Within r2SCAN+rVV10, tetragonal beta-Bi2O3 is found to have a conventional cell volume (20 atoms) of 334.6 Å³. Zr2NTe (space group P63/mmc) was studied in PBEsol, where its conventional cell volume (Z = 2) equals 137.1 Å³. Within r2SCAN+rVV10, rocksalt MgS (space group Fm-3m) is found to have a conventional cell volume (8 atoms) of 139.2 Å³. CuAlC2O6 (space group R-3) was studied in MACE-MPA-0 (machine-learned potential), where its conventional cell volume (hexagonal axes) equals 292.3 Å³, its number of atoms in the cell equals 30 and its volume per atom equals 9.743 Å³. CuInAl (space group Fmmm) was studied in LDA, where its conventional cell volume (24 atoms) equals 396.0 Å³. CoPdSi2 (space group P2_1) was studied in r2SCAN, where its conventional cell volume equals 97.95 Å³ and its number of formula units Z equals 2. Mo2Te3Se (space group P-6m2) was studied in r2SCAN+rVV10, where its conventional cell volume equals 291.8 Å³ and its number of formula units Z equals 2. Mg4CBr4 (space group I4/mmm) was studied in PBE+D3, where its conventional cell volume equals 358.5 Å³ and its number of atoms in the cell equals 18. Within MACE-MPA-0 (machine-learned potential), rocksalt EuO is found to have a conventional cell volume of 131.4 Å³, a number of atoms in the cell of 8 and a volume per atom of 16.42 Å³. Ba2Sr2HfNbTi2O12 (space group P-4m2) was studied in PBEsol, where its conventional cell volume (Z = 1) equals 259.3 Å³ and its volume per atom equals 12.97 Å³. Within r2SCAN, Lu2Ni12As7 (space group P-6) is found to have a conventional cell volume (Z = 1) of 280.3 Å³. Sc6Ga2N (space group Fm-3m) was studied in PET-OMat-S (machine-learned potential), where its conventional cell volume (Z = 4) equals 686.1 Å³ and its volume per atom equals 19.06 Å³. NbRu2 (space group Immm) was studied in AM05, where its conventional cell volume equals 88.13 Å³ and its number of formula units Z equals 2. Within r2SCAN, TiFe5 (space group F-43m) (remark: doubtful) is found to have a conventional cell volume (24 atoms) of 306.7 Å³. Within r2SCAN, FeNiB2 (space group Pmn21) is found to have a conventional cell volume of 61.76 Å³, a number of formula units Z of 2 and a volume per atom of 7.720 Å³. Within LDA, hexagonal InGaO3 (space group P63/mmc) is found to have a conventional cell volume (10 atoms) of 112.7 Å³. Within HSE06, Pd7Cu (space group Fm-3m) is found to have a conventional cell volume (32 atoms) of 467.5 Å³. RuCo6 (space group C2/m) was studied in SevenNet-0 (machine-learned potential), where its conventional cell volume (14 atoms) equals 156.8 Å³. Within PET-OMat-S (machine-learned potential), Mg2CrFeAl2O8 (space group Imm2) (remark: not the ground state) is found to have a conventional cell volume of 288.7 Å³ and a number of atoms in the cell of 28. Within PBEsol, Sc4In2BN7 (space group I4mm) is found to have a conventional cell volume of 312.5 Å³, a number of atoms in the cell of 28 and a volume per atom of 11.16 Å³. Within PET-OMAD-S+D3(BJ) (machine-learned potential), ordered In0.75Ga0.25Te (space group P3m1) is found to have a conventional cell volume (8 atoms) of 252.5 Å³. MgCuVO4 (space group Cmcm) was studied in PBE+U, where its conventional cell volume (Z = 4) equals 320.3 Å³ and its volume per atom equals 11.44 Å³. Within r2SCAN+rVV10, ZnTlAlSiAs4 (space group I-4) is found to have a conventional cell volume of 376.6 Å³ and a number of atoms in the cell of 16. Zr3TiO8 (space group C222) was studied in PET-OMAD-S (machine-learned potential), where its conventional cell volume equals 322.5 Å³ and its number of formula units Z equals 2.